Computed values

1. Ag1 Br4 K1 Na2 (No. 63): r²SCAN+rVV10 d$_{NN}$(Ag–Br) 2.65 angstrom, d$_{NN}$(Na–Br) 2.91 angstrom, d$_{NN}$(K–Br) 3.24 angstrom
2. BaIn2Bi (Cmcm): r²SCAN+rVV10 shortest In–In distance 2.92 angstrom, d$_{NN}$(In–Bi) 2.94 angstrom, d$_{NN}$(Ba–Bi) 3.78 angstrom
3. Br8 Cs1 Pb2 V1 (No. 2): r²SCAN+U+rVV10 d$_{NN}$(V–Br) 2.53 angstrom, d$_{NN}$(Pb–Br) 2.90 angstrom, d$_{NN}$(Cs–Br) 3.59 angstrom
4. Ba1 Mn1 O7 P2 (No. 14): r²SCAN+U d$_{NN}$(P–O) 1.51 angstrom, d$_{NN}$(Mn–O) 2.08 angstrom, d$_{NN}$(Ba–O) 2.67 angstrom
5. RaRuCl6 (C2/c): r²SCAN+rVV10 d$_{NN}$(Ru–Cl) 2.30 angstrom, d$_{NN}$(Ra–Cl) 3.26 angstrom
6. C$_{6}$H$_{18}$ClN$_{3}$O$_{7}$S (No. 159): r²SCAN+rVV10 d$_{NN}$(H–O) 0.98 angstrom, d$_{NN}$(H–N) 1.03 angstrom, d$_{NN}$(C–H) 1.09 angstrom, d$_{NN}$(O–S) 1.48 angstrom, d$_{NN}$(H–Cl) 2.11 angstrom
7. Ho5 Ir3 (No. 193): r²SCAN d$_{NN}$(Ho–Ir) 2.82 angstrom
8. Ba2Pd4CuSb3 (P-4m2): r²SCAN d$_{NN}$(Pd–Cu) 2.65 angstrom, d$_{NN}$(Pd–Sb) 2.65 angstrom, d$_{NN}$(Ba–Cu) 3.50 angstrom
9. Ga4 Mg3 Pt2 (No. 12): r²SCAN d$_{NN}$(Pt–Ga) 2.51 angstrom, d$_{NN}$(Mg–Ga) 2.76 angstrom
10. Cl6 Dy1 Er1 (No. 5): r²SCAN+rVV10 d$_{NN}$(Er–Cl) 2.61 angstrom, d$_{NN}$(Dy–Cl) 2.64 angstrom
11. LaAg6Sn6 (Immm): r²SCAN d$_{NN}$(Ag–Sn) 2.90 angstrom, shortest Sn–Sn distance 2.91 angstrom, d$_{NN}$(La–Sn) 3.31 angstrom
12. B1 Ge2 Hf6 (No. 189): r²SCAN d$_{NN}$(Hf–B) 2.49 angstrom, d$_{NN}$(Hf–Ge) 2.84 angstrom
13. Nb2CoRh5 (Amm2): r²SCAN d$_{NN}$(Co–Rh) 2.67 angstrom, shortest Rh–Rh distance 2.67 angstrom, d$_{NN}$(Nb–Rh) 2.68 angstrom
14. ZrTa2Fe3 (P4/mmm): r²SCAN d$_{NN}$(Ta–Fe) 2.59 angstrom, d$_{NN}$(Zr–Fe) 2.82 angstrom
15. C$_{14}$H$_{20}$O$_{3}$ (No. 2): r²SCAN+rVV10 d$_{NN}$(C–H) 1.08 angstrom, shortest C–C distance 1.33 angstrom, d$_{NN}$(C–O) 1.42 angstrom
16. Cu1 Pd1 Rh1 Ti1 (No. 47): r²SCAN d$_{NN}$(Pd–Cu) 2.60 angstrom, d$_{NN}$(Ti–Rh) 2.60 angstrom
17. Ca4 O19 Ta6 (No. 197): r²SCAN d$_{NN}$(Ta–O) 1.95 angstrom, d$_{NN}$(Ca–O) 2.26 angstrom
18. Cr1 Mn1 Sc1 (No. 38): r²SCAN shortest Cr–Cr distance 2.49 angstrom, shortest Mn–Mn distance 2.55 angstrom, d$_{NN}$(Cr–Mn) 2.62 angstrom, d$_{NN}$(Sc–Cr) 3.01 angstrom, d$_{NN}$(Sc–Mn) 3.06 angstrom
19. VPd12Ga3 (P4/mmm): r²SCAN d$_{NN}$(Pd–Ga) 2.69 angstrom, shortest Pd–Pd distance 2.71 angstrom, d$_{NN}$(V–Pd) 2.71 angstrom
20. K2AsBr5 (I4mm): r²SCAN+rVV10 d$_{NN}$(As–Br) 2.33 angstrom, d$_{NN}$(K–Br) 3.53 angstrom
21. Ba2CeZnSe5 (Cmc21): r²SCAN+rVV10 d$_{NN}$(Zn–Se) 2.38 angstrom, d$_{NN}$(Ce–Se) 2.77 angstrom, d$_{NN}$(Ba–Se) 3.18 angstrom
22. Ca13Sc6F43 (R3): r²SCAN d$_{NN}$(Sc–F) 2.08 angstrom, d$_{NN}$(Ca–F) 2.29 angstrom
23. Mn1 Pt9 Ti2 (No. 123): r²SCAN d$_{NN}$(Ti–Pt) 2.70 angstrom, shortest Pt–Pt distance 2.75 angstrom, d$_{NN}$(Mn–Pt) 2.77 angstrom
24. Cr2 Sc1 Te4 (No. 12): r²SCAN+rVV10 d$_{NN}$(Cr–Te) 2.72 angstrom, d$_{NN}$(Sc–Te) 2.89 angstrom